Calculated properties

formula  space group  functional  remark  intrinsic a-axis conductivity normalised by the relaxation time τ at 300 K [×10¹⁸ per Ω m s]  intrinsic a-axis conductivity normalised by the relaxation time τ at 600 K [×10¹⁸ per Ω m s]  intrinsic a-axis conductivity normalised by the relaxation time τ at 900 K [×10¹⁸ per Ω m s]  relaxation-time-normalized electrical conductivity of the undoped crystal parallel to the b axis at 300 K [×10¹⁸ per Ω m s]  relaxation-time-normalized electrical conductivity of the undoped crystal parallel to the b axis at 600 K [×10¹⁸ per Ω m s]  relaxation-time-normalized electrical conductivity of the undoped crystal parallel to the b axis at 900 K [×10¹⁸ per Ω m s]
tantalum rhodium germanide (TaRhGe)  Pnma  r2SCAN + spin-orbit coupling  The undoped crystal's own electrons and holes change the coefficient by 10 μV/K or more up to 10²¹ per cm³ at 300 K, up to 10²¹ at 600 K and up to 10²¹ at 900 K, and the second set's often at heavier doping and lower temperature too. Those values hang on the overlap, and on giving electrons and holes the same relaxation time. HSE06 gives these bands no gap  39  42  44  50  59  67